Calculated properties

When Al4GaB7P12 (space group Cm) (close pair) is calculated with PET-MAD-S 1.6 (machine-learned potential), the pair interaction energy (negative = attractive) is -0.474 eV.

We ran r2SCAN+rVV10 on ZrTa2SnSe8 (space group P2/m) (+2% uniaxial strain along [010]) (remark: doubtful: the cells may differ in a second way, such as a distortion that only some of them made, so their differences needn't come from the stated change) and found that its cell length a is 8.943 angstrom, its volumetric mass density is 6.625 g cm⁻³, its avg. NN distance r_NN is 2.604 angstrom, its shortest Zr–neighbor distance in the first coordination shell is 2.680 angstrom and its longest Zr bond length in the first coordination shell is 2.691 angstrom.

When SnC (space group P42/mnm) is calculated with r2SCAN+D3(BJ)-ATM, the frequency of the lowest Γ-point optical mode (negative values denote imaginary frequencies) is 47.83 cm⁻¹.

We ran PBEsol on TiPtSi (space group P63mc) and found that its frequency of the lowest Γ-point optical mode (negative values denote imaginary frequencies) is 96.08 cm⁻¹, its ρ_ab (phonon-limited, 300 K) is 41.53 μΩ·cm, its phonon-limited resistivity along the c axis at 300 K is 80.21 μΩ·cm, its EPC constant λ is 0.277 and its electron mean free path at 300 K is 12.69 nm.